Calculated properties

When monoclinic Sn₃Ba₂S₈ (C2/m, monoclinic) (for T = 600 K) is calculated with r2SCAN+rVV10, the a-axis lattice thermal conductivity is 1.1 W/mK, the lattice thermal conductivity κ_l in the b direction is 1.1 W/mK and the κ_L,c is 1.5 W/mK.
We ran r2SCAN on tetragonal Ga₂Zn₂Ba (P4/nmm, tetragonal) (remark: metallic, and in good metals electrons carry most of the heat) and found that its ratio of bulk modulus to shear modulus is 1.54, its longitudinal elastic wave velocity (v_l) is 3.99 km s⁻¹, its speed of sound (transverse waves) is 2.35 km s⁻¹, its average acoustic velocity is 2.61 km s⁻¹, its Θ_D is 277 K and its lower limit of lattice thermal conductivity is 0.62 W/mK.